Simulation summary

With DFT (PBEsol), we obtain for Ta2Hf2MoP5 (P-6m2, No. 187) a cell volume of 160.2 Å³ and a number of atoms in the cell of 10. With r2SCAN+rVV10, we obtain for K2SnAs2S6 (P-3, No. 147) a cell volume of 277.2 Å³ and a number of atoms in the cell of 11. Calculations on SnWO5 (Pmn21, No. 31) with DFT (PBE) yield a cell volume of 205.8 Å³ and a number of formula units Z of 2. Calculations on In5PAs4 (I4/mmm, No. 139) with DFT (LDA) yield a cell volume of 437.3 Å³ and a number of formula units Z of 2. Calculations on PdAg (P-6m2, No. 187) with DFT (r2SCAN) yield a cell volume (Z = 1) of 31.97 Å³. Calculations on NaMgH3 (Pnma, No. 62) with DFT (r2SCAN) yield a cell volume of 219.6 Å³, a number of formula units Z of 4 and a volume per atom of 10.98 Å³. With DFT (PBEsol), we obtain for Sc3Ti2Sb3 (P63/mcm, No. 193) a cell volume (16 atoms) of 324.2 Å³. With r2SCAN+rVV10, we obtain for Al3SbSe4 (C2/m, No. 12) a cell volume of 892.5 Å³ and a number of formula units Z of 4. Calculations on Ba2Sb (I4/mmm, No. 139) with DFT (PBEsol) yield a cell volume of 490.9 Å³, a number of formula units Z of 4 and a volume per atom of 40.91 Å³. With DFT (r2SCAN), we obtain for GaSiO3 (P-31m, No. 162) a cell volume of 115.2 Å³, a number of atoms in the cell of 10 and a volume per atom of 11.52 Å³. Calculations on NaNbO3 (P4mm, No. 99) with AM05 yield a cell volume (5 atoms) of 62.20 Å³. Calculations on Na2RaPb4 (I4/mmm, No. 139) with DFT (r2SCAN) yield a cell volume (Z = 2) of 463.4 Å³. Calculations on NiAg3 (Pmmm, No. 47) with hybrid DFT (HSE06) yield a cell volume (4 atoms) of 63.31 Å³. Calculations on chalcopyrite AgAlS2 (I-42d, No. 122) with PET-OMAD-S (machine-learned potential) yield a cell volume (16 atoms) of 331.1 Å³. With r2SCAN+U, we obtain for CsKMn3Al2O9 (Cmcm, No. 63) a cell volume (Z = 4) of 833.9 Å³. Calculations on Sr3O2 (Pmmn, No. 59) with DFT (r2SCAN) yield a cell volume of 1915 Å³ and a number of atoms in the cell of 80. With DFT (r2SCAN), we obtain for ScCu2Si2 (I4/mmm, No. 139) a cell volume of 144.7 Å³ and a number of atoms in the cell of 10. Calculations on Ag2ZrP2 (P-3m1, No. 164) with DFT (PBEsol) yield a cell volume of 88.75 Å³, a number of atoms in the cell of 5 and a volume per atom of 17.75 Å³. With DFT (r2SCAN), we obtain for BaSrGeO4 (Pnma) a cell volume of 470.1 Å³ and a number of formula units Z of 4. Calculations on MnAl6 (Cmcm, No. 63) with DFT (r2SCAN) yield a cell volume (28 atoms) of 418.5 Å³ and a volume per atom of 14.94 Å³. With MS-B86bl, we obtain for SrCu (I4/mmm) a cell volume (Z = 8) of 537.9 Å³. With DFT (r2SCAN), we obtain for PbHfO3 (Pbam, No. 55) a cell volume (40 atoms) of 564.0 Å³. Calculations on TaRhCuNi3 (R3m, No. 160) with r2SCAN+rVV10 yield a cell volume (hexagonal axes) of 215.2 Å³ and a number of atoms in the cell of 18. With DFT (PBEsol), we obtain for Zn4SSeTe2 (P3m1) a cell volume of 194.1 Å³, a number of formula units Z of 1 and a volume per atom of 24.27 Å³. With vdW-DF2, we obtain for HgF (I4/mmm, No. 139) a cell volume (8 atoms) of 167.9 Å³. Calculations on W5Mo (C2/m) with DFT (r2SCAN) yield a cell volume (12 atoms) of 190.4 Å³. Calculations on Pt2Be (P4/mmm, No. 123) with DFT (r2SCAN) yield a cell volume (Z = 2) of 75.90 Å³. With DFT (r2SCAN), we obtain for Hg3Be5S7Se (P3m1, No. 156) a cell volume (Z = 1) of 298.4 Å³ and a volume per atom of 18.65 Å³. Calculations on TiV3Mo2C3 (P3m1, No. 156) with DFT (PBEsol) yield a cell volume (Z = 1) of 103.0 Å³ and a volume per atom of 11.45 Å³. Calculations on TiCrGe (P-62m, No. 189) with DFT (r2SCAN) yield a cell volume (Z = 3) of 135.5 Å³ and a volume per atom of 15.06 Å³. With PET-OMat-S (machine-learned potential), we obtain for Zr5In2Ge (I4/mmm, No. 139) a cell volume of 341.8 Å³ and a number of atoms in the cell of 16. With DFT (r2SCAN), we obtain for Ti2MoN3 (Immm, No. 71) a cell volume of 116.5 Å³ and a number of formula units Z of 2.